Calculated properties

formula & space group & functional & result \\
\hline
half-Heusler ZrRuTe & - & r2SCAN shifted to the HSE06 gap & long-wavelength refractive index 3.87; optical dielectric constant 15.0; n(589 nm) 4.69; photon energy at which the direct absorption coefficient reaches 1 μm⁻¹ 1.84 eV; theoretical absorption onset relative to the band gap 0.09 eV; photon energy at which the direct absorption coefficient reaches 10 μm⁻¹ 2.62 eV \\
C$_{14}$H$_{8}$N$_{2}$ & #14 & r2SCAN+rVV10 shifted to the HSE06 gap & long-wavelength refractive index 1.97; optical dielectric constant 3.86; n(589 nm) 2.10; optical anisotropy Δn in the long-wavelength limit 0.794; birefringence at a wavelength of 589 nm 0.995; V-number 8.4 \\
Ba1 Ca1 Te4 & #125 & r2SCAN+rVV10 shifted to the HSE06 gap & long-wavelength refractive index 2.94; optical dielectric constant 8.65; n(589 nm) 3.80; optical anisotropy Δn in the long-wavelength limit 0.691; birefringence at a wavelength of 589 nm 1.309; photon energy at which the direct absorption coefficient reaches 1 μm⁻¹ 1.94 eV \\
RbK3Ag2Sb2 & Pm & r2SCAN+rVV10 shifted to the HSE06 gap & long-wavelength refractive index 2.63; optical dielectric constant 6.94; n(589 nm) 3.39; optical anisotropy Δn in the long-wavelength limit 0.478; birefringence at a wavelength of 589 nm 0.870; photon energy at which the direct absorption coefficient reaches 1 μm⁻¹ 2.18 eV \\
RhIrCl6 & C2 & r2SCAN+rVV10 shifted to the HSE06 gap & long-wavelength refractive index 2.26; optical dielectric constant 5.09; n(589 nm) 2.40; optical anisotropy Δn in the long-wavelength limit 0.200; birefringence at a wavelength of 589 nm 0.271; V-number 8.4 \\
TlPHSe3 & C2/m & r2SCAN+rVV10 shifted to the HSE06 gap & long-wavelength refractive index 2.71; optical dielectric constant 7.37; n(589 nm) 3.02; optical anisotropy Δn in the long-wavelength limit 0.239; birefringence at a wavelength of 589 nm 0.310; photon energy at which the direct absorption coefficient reaches 1 μm⁻¹ 2.26 eV \\
RbPdH & Cmcm & r2SCAN shifted to the HSE06 gap & long-wavelength refractive index 2.24; optical dielectric constant 5.02; n(589 nm) 2.69; optical anisotropy Δn in the long-wavelength limit 0.425; birefringence at a wavelength of 589 nm 1.060; photon energy at which the direct absorption coefficient reaches 1 μm⁻¹ 1.86 eV \\
Y4N2Te2S & C2/m & r2SCAN shifted to the HSE06 gap & long-wavelength refractive index 2.83; optical dielectric constant 8.01; n(589 nm) 2.83; optical anisotropy Δn in the long-wavelength limit 0.249; birefringence at a wavelength of 589 nm 0.689; photon energy at which the direct absorption coefficient reaches 1 μm⁻¹ 1.11 eV \\
Br8 In1 K2 Np1 & #10 & r2SCAN+rVV10 shifted to the HSE06 gap & long-wavelength refractive index 1.79; optical dielectric constant 3.22; n(589 nm) 1.86; optical anisotropy Δn in the long-wavelength limit 0.084; birefringence at a wavelength of 589 nm 0.150; photon energy at which the direct absorption coefficient reaches 1 μm⁻¹ 2.46 eV \\
As2 Cs2 V1 & #72 & r2SCAN+rVV10 shifted to the HSE06 gap & long-wavelength refractive index 3.30; optical dielectric constant 10.9; n(589 nm) 2.94; optical anisotropy Δn in the long-wavelength limit 2.273; birefringence at a wavelength of 589 nm 0.963; photon energy at which the direct absorption coefficient reaches 1 μm⁻¹ 0.76 eV \\
Au1 Br1 Cl2 K4 & #10 & r2SCAN+rVV10 shifted to the HSE06 gap & long-wavelength refractive index 1.75; optical dielectric constant 3.07; n(589 nm) 1.81; optical anisotropy Δn in the long-wavelength limit 0.025; birefringence at a wavelength of 589 nm 0.045; V-number 16 \\
Br5 K2 O1 Re1 & #107 & r2SCAN+rVV10 shifted to the HSE06 gap & long-wavelength refractive index 1.95; optical dielectric constant 3.80; n(589 nm) 2.05; optical anisotropy Δn in the long-wavelength limit 0.042; birefringence at a wavelength of 589 nm 0.079; photon energy at which the direct absorption coefficient reaches 1 μm⁻¹ 2.61 eV \\
At1 Ca1 H1 & #129 & r2SCAN+rVV10 shifted to the HSE06 gap & long-wavelength refractive index 2.21; optical dielectric constant 4.86; n(589 nm) 2.31; optical anisotropy Δn in the long-wavelength limit 0.016; birefringence at a wavelength of 589 nm 0.005; V-number 16 \\
Rb$_{2}$NaCmBr$_{6}$ & #225 & r2SCAN+rVV10 shifted to the HSE06 gap & long-wavelength refractive index 1.71; optical dielectric constant 2.91; n(589 nm) 1.73; V-number 37; photon energy at which the direct absorption coefficient reaches 1 μm⁻¹ 5.38 eV; theoretical absorption onset relative to the band gap 0.15 eV \\
K3AlS3 & C2/m & r2SCAN+rVV10 shifted to the HSE06 gap & long-wavelength refractive index 1.84; optical dielectric constant 3.39; n(589 nm) 1.89; optical anisotropy Δn in the long-wavelength limit 0.033; birefringence at a wavelength of 589 nm 0.037; V-number 24 \\
SnSO$_{4}$ (stannous sulfate) & #62 & r2SCAN+rVV10 shifted to the HSE06 gap & long-wavelength refractive index 1.86; optical dielectric constant 3.46; n(589 nm) 1.89; optical anisotropy Δn in the long-wavelength limit 0.033; birefringence at a wavelength of 589 nm 0.038; V-number 35 \\